Calculated properties

r²SCAN predicts that MoFe5 in F-43m has an elastic stiffness constant C11 of 235 GPa, an elastic stiffness constant C12 of 112 GPa and an elastic stiffness constant C44 of 111 GPa.

r²SCAN gives lead titanium oxide (Pb4TiO6) in Cc, monoclinic an elastic stiffness constant C44 of 13.9 GPa, an elastic stiffness constant C55 of 19.9 GPa, an elastic stiffness constant C66 of 10.3 GPa, an elastic stiffness constant C15 of -4.9 GPa, an elastic stiffness constant C25 of -1.4 GPa and an elastic stiffness constant C35 of -1.8 GPa.

r²SCAN predicts that CdGaPS in R3m, rhombohedral has an elastic stiffness constant C11 of 121 GPa, an elastic stiffness constant C12 of 44.3 GPa, an elastic stiffness constant C13 of 43.3 GPa, an elastic stiffness constant C33 of 150 GPa, an elastic stiffness constant C44 of 28.7 GPa and an elastic stiffness constant C14 of -10.6 GPa.

r2SCAN+rVV10 predicts that manganese chromium telluride (Mn3CrTe8) in R-3m, rhombohedral has an elastic stiffness constant C11 of 64.2 GPa, an elastic stiffness constant C12 of 19.4 GPa, an elastic stiffness constant C13 of 19.2 GPa, an elastic stiffness constant C33 of 39.1 GPa, an elastic stiffness constant C44 of 6.7 GPa and an elastic stiffness constant C14 of -1.0 GPa.

r2SCAN+rVV10 gives CdZnSn2Sb4 in I-4 an elastic stiffness constant C16 of -0.2 GPa.

r2SCAN+rVV10 gives cesium rubidium indium bromide (Cs3Rb2InBr6) in C2/m, monoclinic an elastic stiffness constant C46 of -3.5 GPa.

r2SCAN+rVV10 gives C9H7BrCuN3O2 in P-1, triclinic an elastic stiffness constant C44 of 23.9 GPa, an elastic stiffness constant C55 of 21.0 GPa, an elastic stiffness constant C66 of 12.0 GPa, an elastic stiffness constant C14 of 12.4 GPa, an elastic stiffness constant C15 of -10.0 GPa and an elastic stiffness constant C16 of -5.0 GPa.

r²SCAN predicts that CsAg(NO3)2 in C2/m, monoclinic has an elastic stiffness constant C11 of 38.3 GPa, an elastic stiffness constant C12 of 15.4 GPa, an elastic stiffness constant C13 of 15.5 GPa, an elastic stiffness constant C22 of 38.0 GPa, an elastic stiffness constant C23 of 11.9 GPa and an elastic stiffness constant C33 of 46.3 GPa.

r²SCAN gives ruthenium monophosphide in Pnma, orthorhombic an elastic stiffness constant C11 of 414 GPa, an elastic stiffness constant C12 of 101 GPa, an elastic stiffness constant C13 of 123 GPa, an elastic stiffness constant C22 of 304 GPa, an elastic stiffness constant C23 of 165 GPa and an elastic stiffness constant C33 of 380 GPa.

r²SCAN predicts that LaYCo2 in Amm2 has an elastic stiffness constant C44 of 27.3 GPa, an elastic stiffness constant C55 of 24.2 GPa and an elastic stiffness constant C66 of 26.6 GPa.

r²SCAN predicts that Mg3CuAu2 in Cmmm has an elastic stiffness constant C11 of 151 GPa, an elastic stiffness constant C12 of 31.9 GPa, an elastic stiffness constant C13 of 80.9 GPa, an elastic stiffness constant C22 of 148 GPa, an elastic stiffness constant C23 of 74.2 GPa and an elastic stiffness constant C33 of 106 GPa.

r²SCAN gives Ru3B in Cmcm an elastic stiffness constant C11 of 558 GPa, an elastic stiffness constant C12 of 212 GPa, an elastic stiffness constant C13 of 193 GPa, an elastic stiffness constant C22 of 545 GPa, an elastic stiffness constant C23 of 257 GPa and an elastic stiffness constant C33 of 494 GPa.

r²SCAN predicts that Ta4Nb3Pt in P4/mmm has an elastic stiffness constant C11 of 311 GPa, an elastic stiffness constant C12 of 162 GPa, an elastic stiffness constant C13 of 157 GPa, an elastic stiffness constant C33 of 315 GPa, an elastic stiffness constant C44 of 81.5 GPa and an elastic stiffness constant C66 of 87.5 GPa.

r2SCAN+rVV10 predicts that C8H8Ag2N6O11Zn in P-1, triclinic has an elastic stiffness constant C44 of 14.6 GPa, an elastic stiffness constant C55 of 9.7 GPa, an elastic stiffness constant C66 of 14.8 GPa, an elastic stiffness constant C14 of -6.2 GPa, an elastic stiffness constant C15 of -4.5 GPa and an elastic stiffness constant C16 of -7.0 GPa.

r²SCAN gives the Fe-Ni compound Fe7Ni5 in Cmmm, orthorhombic an elastic stiffness constant C44 of 117 GPa, an elastic stiffness constant C55 of 126 GPa and an elastic stiffness constant C66 of 60.4 GPa.

r²SCAN predicts that lanthanum nickel gold silicide (La2Ni4AuSi3) in P-4m2, tetragonal has an elastic stiffness constant C11 of 185 GPa, an elastic stiffness constant C12 of 78.4 GPa, an elastic stiffness constant C13 of 118 GPa, an elastic stiffness constant C33 of 171 GPa, an elastic stiffness constant C44 of 48.5 GPa and an elastic stiffness constant C66 of 22.3 GPa.

r²SCAN predicts that BaAg(CO3)2 in C2/c, monoclinic has an elastic stiffness constant C44 of 15.6 GPa, an elastic stiffness constant C55 of 22.2 GPa, an elastic stiffness constant C66 of 26.3 GPa, an elastic stiffness constant C15 of -17.8 GPa, an elastic stiffness constant C25 of -11.1 GPa and an elastic stiffness constant C35 of -5.5 GPa.

r²SCAN gives hafnium germanide (HfGe) in Pnma, orthorhombic an elastic stiffness constant C11 of 218 GPa, an elastic stiffness constant C12 of 114 GPa, an elastic stiffness constant C13 of 75.6 GPa, an elastic stiffness constant C22 of 202 GPa, an elastic stiffness constant C23 of 80.1 GPa and an elastic stiffness constant C33 of 278 GPa.

r²SCAN predicts that Lu2NiSn6 in Cmmm has an elastic stiffness constant C44 of 39.4 GPa, an elastic stiffness constant C55 of 59.6 GPa and an elastic stiffness constant C66 of 44.3 GPa.

r2SCAN+rVV10 predicts that C14H14N4O4Zn in Cc has an elastic stiffness constant C44 of 3.4 GPa, an elastic stiffness constant C55 of 5.2 GPa, an elastic stiffness constant C66 of 4.9 GPa, an elastic stiffness constant C15 of -1.8 GPa, an elastic stiffness constant C25 of -1.9 GPa and an elastic stiffness constant C35 of -2.9 GPa.

r²SCAN predicts that strontium scandium oxide (SrSc4O6) in Cmcm, orthorhombic has an elastic stiffness constant C11 of 306 GPa, an elastic stiffness constant C12 of 103 GPa, an elastic stiffness constant C13 of 88.6 GPa, an elastic stiffness constant C22 of 270 GPa, an elastic stiffness constant C23 of 109 GPa and an elastic stiffness constant C33 of 256 GPa.

r²SCAN predicts that Pd2CuZn3Al3 in P-62m has an elastic stiffness constant C11 of 222 GPa, an elastic stiffness constant C12 of 112 GPa, an elastic stiffness constant C13 of 89.1 GPa, an elastic stiffness constant C33 of 180 GPa and an elastic stiffness constant C44 of 43.9 GPa.

r2SCAN+rVV10 gives the Ca-Rh-Bi compound CaRh4Bi12 in Im-3, cubic an elastic stiffness constant C11 of 153 GPa, an elastic stiffness constant C12 of 45.5 GPa and an elastic stiffness constant C44 of 26.6 GPa.

r2SCAN+U predicts that cobalt iron fluoride (Co2FeF8) in Fmm2, orthorhombic has an elastic stiffness constant C11 of 237 GPa, an elastic stiffness constant C12 of 69.3 GPa, an elastic stiffness constant C13 of 105 GPa, an elastic stiffness constant C22 of 243 GPa, an elastic stiffness constant C23 of 73.5 GPa and an elastic stiffness constant C33 of 132 GPa.

r²SCAN gives chalcopyrite silver indium sulfide in I-42d, tetragonal an elastic stiffness constant C11 of 70.9 GPa, an elastic stiffness constant C12 of 53.6 GPa, an elastic stiffness constant C13 of 53.5 GPa, an elastic stiffness constant C33 of 69.2 GPa, an elastic stiffness constant C44 of 20.8 GPa and an elastic stiffness constant C66 of 23.1 GPa.

r2SCAN+rVV10 gives the Ba-Rh-Bi compound BaRh4Bi12 in Im-3, cubic an elastic stiffness constant C11 of 152 GPa, an elastic stiffness constant C12 of 44.4 GPa and an elastic stiffness constant C44 of 28.5 GPa.

r²SCAN gives the Co-Ni compound Co13Ni2 in P-1, triclinic an elastic stiffness constant C24 of 0.0 GPa, an elastic stiffness constant C25 of -2.0 GPa, an elastic stiffness constant C26 of -23.4 GPa, an elastic stiffness constant C34 of -0.5 GPa, an elastic stiffness constant C35 of 0.2 GPa and an elastic stiffness constant C36 of -46.1 GPa.

r²SCAN gives KPbB5O9 in P21/c, monoclinic an elastic stiffness constant C44 of 14.6 GPa, an elastic stiffness constant C55 of 28.9 GPa, an elastic stiffness constant C66 of 28.0 GPa, an elastic stiffness constant C15 of -6.1 GPa, an elastic stiffness constant C25 of 1.3 GPa and an elastic stiffness constant C35 of -6.7 GPa.

r²SCAN gives CdZn2O3 in Cc an elastic stiffness constant C46 of -17.3 GPa.

r²SCAN gives barium platinum indium oxide (Ba2PtInO6) in Fm-3m, cubic an elastic stiffness constant C11 of 274 GPa, an elastic stiffness constant C12 of 94.0 GPa and an elastic stiffness constant C44 of 74.4 GPa.

r²SCAN gives the Co-Ni-Pt compound Co3Ni2Pt3 in Immm, orthorhombic an elastic stiffness constant C11 of 304 GPa, an elastic stiffness constant C12 of 169 GPa, an elastic stiffness constant C13 of 173 GPa, an elastic stiffness constant C22 of 281 GPa, an elastic stiffness constant C23 of 187 GPa and an elastic stiffness constant C33 of 296 GPa.

r²SCAN predicts that the Ca-Mg-Zn compound Ca6Mg5Zn in Cmmm, orthorhombic has an elastic stiffness constant C44 of 28.8 GPa, an elastic stiffness constant C55 of 28.5 GPa and an elastic stiffness constant C66 of 6.5 GPa.